Computed values

TlMgSbCl6 [P312, No. 149] was studied in DFT-HSE06, where its calculated band gap equals 3.9 eV.